DFT results

tetragonal In2Ga2AlP5 (I-4m2) | GFN1-xTB (tight binding) | volume of the conventional unit cell (20 atoms) 468.9 Å³
CsCl-type IrGa | PBEsol | conventional cell volume 27.47 Å³ | number of atoms in the cell 2 | volume per atom 13.74 Å³
Mg4Zn4S3O2SeTe2 (Pmm2) | PBEsol | volume of the conventional unit cell 330.5 Å³ | number of formula units Z 1
trigonal Cu2InAlO4 (P-3m1) | MACE-MPA-0 (machine-learned potential) | unit-cell volume 98.16 Å³ | number of formula units Z 1 | volume per atom 12.27 Å³
tetragonal BaHfN2 (P4/nmm) | r2SCAN+rVV10 | unit-cell volume (Z = 2) 141.8 Å³
monoclinic Sn3S2Se4 (C2/m) | rev-vdW-DF2 | unit cell volume 455.5 Å³ | number of formula units Z 2 | volume per atom 25.30 Å³
rhombohedral CuTi3S6 (R-3) | HSE06 | volume of the unit cell (hexagonal axes) 534.3 Å³ | number of atoms in the cell 30 | volume per atom 17.81 Å³
orthorhombic YScAl2N4 (Pmm2) | PET-OMat-S (machine-learned potential) | conventional cell volume (8 atoms) 87.38 Å³
orthorhombic Ga2TeSe (Ima2) | PBEsol | unit cell volume (16 atoms) 389.2 Å³
orthorhombic ZnAs2 (Pna2_1) | LDA | unit cell volume 270.3 Å³ | number of atoms in the cell 12
ZrO2 (Pca21) | rigid-ion Morse (force field) | volume of the unit cell (Z = 4) 137.0 Å³
rhombohedral Zr5Al2C3 (R-3m) | r2SCAN+D3(BJ)-ATM | cell volume (hexagonal axes) 492.7 Å³ | number of formula units Z 3 | volume per atom 16.42 Å³